Calculated properties

With DFT (PBEsol), we obtain for thiospinel ZnCr2S4 a net moment per formula unit of 5.98 μB.
With DFT (r2SCAN), we obtain for LaIrSi3 (I4mm) a net moment per formula unit of 0.00 μB.